First-principles data

When Ga6La2Sr [P6/mmm, No. 191] is calculated with r2SCAN, the G-modulus is 51 GPa and the Young's modulus is 120 GPa.

We ran r2SCAN on Zr2NbRu [P4/mmm] and found that its G-modulus is 60.2 GPa, its Young's modulus is 159 GPa, its Poisson coefficient is 0.32, its theoretical density is 8.29 g/cc, its B is 148 GPa and its universal elastic anisotropy (AU) is 0.18.

We ran r2SCAN+U on MoVCrO6 [P42nm, No. 102] and found that its G-modulus is 123 GPa, its Young's modulus is 316 GPa, its Poisson coefficient is 0.29, its theoretical density is 5.27 g/cc, its B is 246 GPa and its universal elastic anisotropy (AU) is 1.2.

When Y4GeSe3 [I4/mmm, No. 139] is calculated with r2SCAN, the G-modulus is 50 GPa and the Young's modulus is 125 GPa.

We ran r2SCAN on Sc2Sn2O7 [Pmmn] and found that its G-modulus is 80 GPa and its Young's modulus is 210 GPa.

When GdRh3C [Pm-3m] is calculated with r2SCAN, the G-modulus is 75.2 GPa, the Young's modulus is 201 GPa, the Poisson coefficient is 0.34, the theoretical density is 11 g/cc, the B is 210 GPa and the universal elastic anisotropy (AU) is 0.00.

We ran r2SCAN on ZnAuTi2 [P4/mmm, No. 123] and found that its G-modulus is 59.2 GPa, its Young's modulus is 155 GPa, its Poisson coefficient is 0.31, its theoretical density is 9.23 g/cc, its B is 134 GPa and its universal elastic anisotropy (AU) is 1.3.

When NbSiTe [P4/nmm, No. 129] is calculated with r2SCAN+rVV10, the G-modulus is 36.1 GPa, the Young's modulus is 90.2 GPa, the Poisson coefficient is 0.25, the theoretical density is 6.55 g/cc, the B is 49.1 GPa and the universal elastic anisotropy (AU) is 5.7.

We ran r2SCAN on Ga3AgY3Ge2 [P-62m, No. 189] and found that its G-modulus is 36.2 GPa, its Young's modulus is 94.7 GPa, its Poisson coefficient is 0.31, its theoretical density is 6.59 g/cc, its B is 81.2 GPa and its universal elastic anisotropy (AU) is 0.91.

We ran r2SCAN on CoTi5 [P63/mmc, No. 194] and found that its G-modulus is 52.2 GPa, its Young's modulus is 137 GPa, its Poisson coefficient is 0.31, its theoretical density is 5.18 g/cc, its B is 123 GPa and its universal elastic anisotropy (AU) is 0.19.

When Zn2Au3Pd4 [C2/m, No. 12] is calculated with r2SCAN, the G-modulus is 31.9 GPa, the Young's modulus is 89.6 GPa, the Poisson coefficient is 0.41, the theoretical density is 13.7 g/cc, the B is 159 GPa and the universal elastic anisotropy (AU) is 2.8.

We ran r2SCAN on ZnTi2N [Cmcm, No. 63] and found that its G-modulus is 111 GPa and its Young's modulus is 272 GPa.

When Al2Nb3ZrC2 [P3m1, No. 156] is calculated with r2SCAN, the G-modulus is 116 GPa, the Young's modulus is 283 GPa, the Poisson coefficient is 0.22, the theoretical density is 6.13 g/cc, the B is 171 GPa and the universal elastic anisotropy (AU) is 0.09.

When ordered Mg3.5Zn0.5Pd [P3m1, No. 156] is calculated with r2SCAN, the G-modulus is 22.9 GPa, the Young's modulus is 60.3 GPa, the Poisson coefficient is 0.32, the theoretical density is 3.72 g/cc, the B is 55.3 GPa and the universal elastic anisotropy (AU) is 0.19.

We ran r2SCAN+rVV10 on thortveitite-type indium disilicate and found that its G-modulus is 69 GPa and its Young's modulus is 183 GPa.

When InSCl [Pmmn, No. 59] is calculated with r2SCAN+rVV10, the G-modulus is 21 GPa and the Young's modulus is 52 GPa.

We ran r2SCAN on AlZr2N MAX phase and found that its G-modulus is 104 GPa and its Young's modulus is 254 GPa.

We ran r2SCAN on NdAlO3 (neodymium aluminate) [R-3c, No. 167] and found that its G-modulus is 128 GPa and its Young's modulus is 317 GPa.

We ran r2SCAN on La3Pd4In7 [C2/m] and found that its G-modulus is 24.7 GPa, its Young's modulus is 67.4 GPa, its Poisson coefficient is 0.36, its theoretical density is 8.39 g/cc, its B is 82.0 GPa and its universal elastic anisotropy (AU) is 0.66.

We ran r2SCAN+rVV10 on Ta2Sb2S7 [Imm2, No. 44] and found that its G-modulus is 22.0 GPa, its Young's modulus is 51.1 GPa, its Poisson coefficient is 0.16, its theoretical density is 4.92 g/cc, its B is 14.2 GPa and its universal elastic anisotropy (AU) is 4.6.

We ran r2SCAN on Cu2CoZr3 [Cmmm, No. 65] and found that its G-modulus is 46.3 GPa, its Young's modulus is 124 GPa, its Poisson coefficient is 0.33, its theoretical density is 7.44 g/cc, its B is 125 GPa and its universal elastic anisotropy (AU) is 0.25.

We ran r2SCAN on lithium niobite (LiNbO2) and found that its G-modulus is 111 GPa and its Young's modulus is 272 GPa.

When IrFe2Cr [I4/mmm, No. 139] is calculated with r2SCAN, the G-modulus is 80.2 GPa, the Young's modulus is 209 GPa, the Poisson coefficient is 0.30, the theoretical density is 11.4 g/cc, the B is 175 GPa and the universal elastic anisotropy (AU) is 1.5.

When IrLa5Se4 [I4/m, No. 87] is calculated with r2SCAN, the G-modulus is 27 GPa and the Young's modulus is 70 GPa.

When ordered Mg0.75Zn0.25Se [P-43m, No. 215] is calculated with r2SCAN+rVV10, the G-modulus is 19.2 GPa, the Young's modulus is 51.5 GPa, the Poisson coefficient is 0.34, the theoretical density is 3.75 g/cc, the B is 54.4 GPa and the universal elastic anisotropy (AU) is 1.1.

We ran r2SCAN on ordered Sr0.5Ca0.5F2 [I41/amd, No. 141] and found that its G-modulus is 38.2 GPa, its Young's modulus is 99.1 GPa, its Poisson coefficient is 0.30, its theoretical density is 3.82 g/cc, its B is 81.2 GPa and its universal elastic anisotropy (AU) is 0.20.

We ran r2SCAN+U+rVV10 on MoOsScZnBa4O12 [P4/mmm, No. 123] and found that its G-modulus is 88 GPa and its Young's modulus is 222 GPa.

When Ti4C2BiSb [P-6m2, No. 187] is calculated with r2SCAN, the G-modulus is 48.0 GPa, the Young's modulus is 129 GPa, the Poisson coefficient is 0.34, the theoretical density is 7.36 g/cc, the B is 132 GPa and the universal elastic anisotropy (AU) is 1.7.

When GaNiNb6 [Pm-3, No. 200] is calculated with r2SCAN, the G-modulus is 79.7 GPa, the Young's modulus is 209 GPa, the Poisson coefficient is 0.31, the theoretical density is 8.50 g/cc, the B is 181 GPa and the universal elastic anisotropy (AU) is 0.43.

When MnPd15Se32 [P-1] is calculated with r2SCAN, the G-modulus is 30 GPa and the Young's modulus is 74 GPa.

When GaAu [Pnma, No. 62] is calculated with r2SCAN, the G-modulus is 27.6 GPa, the Young's modulus is 75.8 GPa, the Poisson coefficient is 0.37, the theoretical density is 12.5 g/cc, the B is 98.3 GPa and the universal elastic anisotropy (AU) is 3.0.

When Zr3Ni4Bi4 [I-42m] is calculated with r2SCAN, the G-modulus is 58.2 GPa, the Young's modulus is 147 GPa, the Poisson coefficient is 0.26, the theoretical density is 9.48 g/cc, the B is 104 GPa and the universal elastic anisotropy (AU) is 0.04.